First-principles data

We ran r2SCAN+rVV10 on LaSb2 in P21/c and found that its unit cell volume (Z = 4) is 369.6 Å³.

We ran r2SCAN+rVV10 on SmGaTe2 in P21/m and found that its unit cell volume (8 atoms) is 219.9 Å³ and its volume per atom is 27.49 Å³.

When the Ru-Ir-Zn compound RuIr$_{2}$Zn in Cmcm, orthorhombic is calculated with DFT-PBE, the unit cell volume is 228.3 Å³ and the number of atoms in the cell is 16.

When Br$_{2}$NbSe$_{2}$ in C2/m, monoclinic is calculated with DFT-r2SCAN, the unit cell volume is 548.6 Å³ and the number of formula units Z is 4.

We ran r2SCAN+rVV10 on GdAg11AlAs3Se16 in Pm and found that its unit cell volume is 808.6 Å³ and its number of atoms in the cell is 32.

When TiWB (titanium tungsten boride) in Cmcm, orthorhombic is calculated with DFT-PBEsol, the unit cell volume (Z = 4) is 144.5 Å³.

We ran GFN1-xTB (tight binding) on SiSn in Pm and found that its unit cell volume is 207.9 Å³ and its number of formula units Z is 4.

When CaZnSe2 in R-3m is calculated with WC, the unit cell volume (hexagonal axes, Z = 3) is 264.2 Å³.